Mg2Au3Sb (P-3m1, trigonal) by PET-MAD-S 1.6 (machine-learned potential) => cell volume V (6 atoms) 116.3 Å³
Ca6SiBi2 (P-62m, hexagonal) by r²SCAN+rVV10 => volume of the unit cell (Z = 1) 276.6 Å³, volume per atom 30.73 Å³
LaBi3O6 (I4/mmm, tetragonal) by r²SCAN+rVV10 => cell volume V (Z = 8) 1396 Å³
Hf2Mn3Ga (R-3m) by PET-OMat-S (machine-learned potential) => cell volume (hexagonal axes) 262.3 Å³, number of formula units Z 3
beta-Ag3VO4 by r²SCAN => volume of the unit cell (Z = 2) 242.6 Å³, volume per atom 15.16 Å³
Cd3HgZnTe5 (Cm) by PBE => unit cell volume 699.7 Å³, number of formula units Z 2
AlAs by PBE+D3 => cell volume V 185.2 Å³, number of formula units Z 4
CaRhPd2B (P4/mmm, tetragonal) by r²SCAN => unit cell volume 75.35 Å³, number of formula units Z 1
AgTaO3 (Pm-3m, cubic) by PET-OMat-S (machine-learned potential) => unit cell volume 63.87 Å³, number of atoms in the cell 5
In4PS3 (I4/mmm, tetragonal) by r²SCAN+rVV10 => unit cell volume 342.2 Å³, number of atoms in the cell 16, volume per atom 21.39 Å³
Ga5AlN3As3 (P3m1, trigonal) by r²SCAN => unit-cell volume 198.3 Å³, number of atoms in the cell 12
CdN6 (C2, monoclinic) by LDA => cell volume (Z = 4) 353.7 Å³, volume per atom 12.63 Å³